Simulation summary

According to r2SCAN+SOC, holes in triclinic ordered AgCd0.5Zn1.5GaS4 (P1) has a peak τ-scaled power factor σS²/τ at 300 K of 9.5 ×10¹⁰ W/(m K² s), a peak τ-scaled power factor σS²/τ at 600 K of 22 ×10¹⁰ W/(m K² s) and a peak τ-scaled power factor σS²/τ at 900 K of 28 ×10¹⁰ W/(m K² s). At the r2SCAN+SOC level, electrons in cubic ordered Ga0.75Al0.25P (P-43m) shows a peak τ-scaled power factor σS²/τ at 300 K of 13 ×10¹⁰ W/(m K² s), a peak τ-scaled power factor σS²/τ at 600 K of 50 ×10¹⁰ W/(m K² s) and a peak τ-scaled power factor σS²/τ at 900 K of 100 ×10¹⁰ W/(m K² s). According to r2SCAN+SOC, electrons in orthorhombic K2Ni3S4 (Fddd) (remark: The undoped crystal's own electrons and holes change the coefficient by 10 μV/K or more up to 10¹⁹ per cm³ at 900 K, and the second set's often at heavier doping and lower temperature too. Those values hang on the gap, and on giving electrons and holes the same relaxation time. r2SCAN usually makes a gap too narrow. HSE06 gives these bands a gap of 2.20 eV) has a peak τ-scaled power factor σS²/τ at 300 K of 24 ×10¹⁰ W/(m K² s), a peak τ-scaled power factor σS²/τ at 600 K of 33 ×10¹⁰ W/(m K² s) and a peak τ-scaled power factor σS²/τ at 900 K of 34 ×10¹⁰ W/(m K² s). At the r2SCAN+SOC level, electrons in tetragonal La3WN5 (I4/mcm) (remark: The undoped crystal's own electrons and holes change the coefficient by 10 μV/K or more up to 10¹⁹ per cm³ at 900 K, and the second set's often at heavier doping and lower temperature too. Those values hang on the gap, and on giving electrons and holes the same relaxation time. r2SCAN usually makes a gap too narrow. HSE06 gives these bands a gap of 1.57 eV) shows a peak τ-scaled power factor σS²/τ at 300 K of 17 ×10¹⁰ W/(m K² s), a peak τ-scaled power factor σS²/τ at 600 K of 34 ×10¹⁰ W/(m K² s) and a peak τ-scaled power factor σS²/τ at 900 K of 42 ×10¹⁰ W/(m K² s).